First-principles data

Calculations on TaNbWMo [F-43m] with DFT (r2SCAN) yield a volume of the conventional unit cell of 267.6 Å³ and a number of formula units Z of 4. With DFT (r2SCAN), we obtain for In$_{4}$PBiSb$_{2}$ [Amm2, No. 38] a volume of the conventional unit cell (16 atoms) of 535.5 Å³. With PET-OMat-S (machine-learned potential), we obtain for V$_{5}$Cr$_{3}$ [P4/mmm, No. 123] a volume of the conventional unit cell (Z = 1) of 101.1 Å³. Calculations on Sb$_{2}$Te [P$\bar{3}$m1, No. 164] with r2SCAN+rVV10 yield a volume of the conventional unit cell of 376.7 Å³ and a number of atoms in the cell of 12. With DFT (PBE), we obtain for Y$_{4}$Au$_{5}$Sb$_{3}$ [Amm2, No. 38] a volume of the conventional unit cell (Z = 2) of 614.6 Å³ and a volume per atom of 25.61 Å³. With AM05, we obtain for Al2Si2O7 [C2/m] a volume of the conventional unit cell (Z = 2) of 217.2 Å³ and a volume per atom of 9.874 Å³. With DFT (PBEsol), we obtain for Rb$_{2}$SrCaAs$_{2}$ [P$\bar{4}$m2, No. 115] a volume of the conventional unit cell of 217.8 Å³ and a number of formula units Z of 1. With MACE-MPA-0 (machine-learned potential), we obtain for Fe2Pt [I41/amd] a volume of the conventional unit cell of 322.9 Å³, a number of formula units Z of 8 and a volume per atom of 13.46 Å³. Calculations on HfTiNi2Si2 [R3m] with DFT (r2SCAN) yield a volume of the conventional unit cell (hexagonal axes, 18 atoms) of 270.8 Å³ and a volume per atom of 15.04 Å³. With HSEsol, we obtain for γ′-Fe$_{4}$N a volume of the conventional unit cell of 53.85 Å³ and a number of formula units Z of 1. Calculations on Rb$_{2}$CuAuI$_{6}$ [I4/mmm, No. 139] with hybrid DFT (HSE06) yield a volume of the conventional unit cell of 835.5 Å³, a number of atoms in the cell of 20 and a volume per atom of 41.78 Å³. With AM05, we obtain for HfTiSi2C4 [P3m1] a volume of the conventional unit cell of 97.84 Å³ and a number of formula units Z of 1. Calculations on UO$_{2}$(OH)$_{2}$·H$_{2}$O [Cm, No. 8] with r2SCAN+rVV10 yield a volume of the conventional unit cell of 466.4 Å³ and a number of formula units Z of 4. Calculations on Ir2ZnGa [Fm-3m] with DFT (r2SCAN) yield a volume of the conventional unit cell (Z = 4) of 217.8 Å³. With DFT (r2SCAN), we obtain for tetragonal PrPd2Si2 [I4/mmm, #139] a volume of the conventional unit cell of 178.9 Å³ and a number of atoms in the cell of 10. With DFT (PBEsol), we obtain for Mg3SbAs [Pmm2] a volume of the conventional unit cell (5 atoms) of 131.1 Å³. With r2SCAN+rVV10, we obtain for Ge$_{3}$Sc$_{2}$SeTe$_{5}$ [R3m, No. 160] a volume of the conventional unit cell (hexagonal axes) of 914.0 Å³ and a number of formula units Z of 3. Calculations on wurtzite CdO with HISS yield a volume of the conventional unit cell of 63.99 Å³ and a number of atoms in the cell of 4. With r2SCAN+rVV10, we obtain for NbMo$_{3}$Se$_{2}$Te$_{6}$ [P3m1, No. 156] a volume of the conventional unit cell (12 atoms) of 297.9 Å³. Calculations on BaRhO$_{3}$ [Pnma, No. 62] with DFT (PBEsol) yield a volume of the conventional unit cell of 283.2 Å³, a number of atoms in the cell of 20 and a volume per atom of 14.16 Å³. Calculations on Mg$_{2}$Zn$_{3}$Cd$_{3}$O$_{8}$ [Pm, No. 6] with DFT (PBEsol) yield a volume of the conventional unit cell of 213.4 Å³ and a number of formula units Z of 1. With MACE-MPA-0 (machine-learned potential), we obtain for Ti$_{3}$V$_{3}$Al$_{2}$C$_{4}$ [P3m1, No. 156] a volume of the conventional unit cell of 140.9 Å³ and a number of formula units Z of 1. Calculations on ordered Mg$_{0.5}$Hg$_{0.5}$Se [P1, No. 1] with DFT (PBEsol) yield a volume of the conventional unit cell (8 atoms) of 220.0 Å³. Calculations on LaRhSi$_{3}$ [I4mm, No. 107] with DFT (r2SCAN) yield a volume of the conventional unit cell (Z = 2) of 180.1 Å³.